Calculated properties

At the r2SCAN with the coupling to phonons level, Pd16S7 (I-43m) shows a Sommerfeld constant γ from r2SCAN of 55.86 mJ/(mol K²).